Calculated properties

ZnNb2Se4 (space group C2/m) was studied in r2SCAN, where its permittivity at 633 nm (ε1) equals 11 and its permittivity at 633 nm (ε2) equals 5.5.
Within HSE06, the oxygen vacancy (V_{O}) in a-ZrSiO4 (mean over sites) (remark: this method missed its lab check; a learned potential made the glass; only 1 of 6 sites gave a value) is found to have a vertical level above valence band (charge -1 to -2) of 6.18 eV and a vertical level below conduction band (charge -1 to -2) of -0.55 eV.
The (1 0 -1) face of In2ZrSe3 (space group P2_1/m) was studied in r2SCAN+rVV10, where its surface energy equals 0.2 J/m2.
Ba3Ag2Ga2 (space group C2/m) was studied in r2SCAN, where its field gradient Vzz (Ag) equals -10.8 ×10²¹ V/m², its field gradient's asymmetry (Ag) equals 0.36, its field gradient Vzz (Ga) equals -4.71 ×10²¹ V/m², its field gradient's asymmetry (Ga) equals 0.78, its quadrupole coupling size (Ga) equals 19.5 MHz and its highest NQR line (Ga) equals 10.7 MHz.
BaPuBr4 (space group C2/c) was studied in r2SCAN+rVV10, where its electron density of states mass equals 5.1 m_e, its effective density of conduction states at 300 K equals 2.9e+20 per cm³, its distance to the next conduction band of its spin equals 0.10 eV, its distance to the conduction bottom of the other spin equals 0.66 eV, its hole mass equals 49 m_e and its hole density of states mass equals 20 m_e.
the CdS(100) (F-43m)/CdSe(100) (F-43m) interface, lattice match 4 was studied in r2SCAN+rVV10 (remark: this method missed its lab check), where its conduction offset (film less substrate) equals 0.16 eV.
chalcopyrite MgSnAs2 (space group I-42d) was studied in PBEsol-1/2, where its band gap in PBEsol-1/2 equals 1.42 eV.
Within r2SCAN+rVV10, TaS2(0001) (P6_3/mmc)/LiI(100) (Fm-3m) is found to have a shortest distance across of 3.66 Å and an interface dipole of 0.315 eV.
A silver-on-cadmium antisite defect (Ag_{Cd}) in AgCuCdGeSe4 (space group I-4) was studied in r2SCAN+rVV10 with HSE06 band edges, where its transition level above valence band (0/-1) equals 0.05 eV and its transition level below conduction band (0/-1) equals 0.76 eV.
La2Ga3Sn3 (space group Pmmm) was studied in r2SCAN, where its permittivity at 633 nm (ε1) equals -19 and its permittivity at 633 nm (ε2) equals 26.
Within r2SCAN+rVV10, CsAgWS4 (space group P21/m) is found to have a band centre from the valence band top (filled shells, S 3p) of -2.45 eV.
Ca substituting for Ba in BaCN2 (space group R-3c) (1 in 12) was studied in AM05 (remark: doubtful: it includes the strain energy of another functional's geometry), where its substitution energy equals 0.0 eV.